MgGeSe2 (No. 164) was studied in r2SCAN, where its field gradient's asymmetry (Se) equals 0.00. an ordered Cd0.6Hg0.2Zn0.2S(11-20) slab (No. 160) (d_slab = 8.1 Å) was studied in HSE06, where its mean distance to the nearest neighbour equals 2.428 Å, its distance between the film's outermost nuclei equals 6.720 Å and its shortest distance between two atoms equals 2.269 Å.